Computed values

Calculations on 1T-TiTe2 (P-3m1) with PBE+D3 yield an E_form of -0.7 eV atom⁻¹. As measured, TiTe2 (P-3m1) has a formation enthalpy of -50.9 kcal/mol.
Calculations on CsTl2MoBr6 (P21/c) with r2SCAN+U+rVV10 yield an E_form of -1.1 eV atom⁻¹.
With r2SCAN, we obtain for La2Pt8As (Amm2) an E_form of -0.9 eV atom⁻¹.
Calculations on CuGaCl4 (Pna21) with r2SCAN yield an E_form of -1.1 eV atom⁻¹.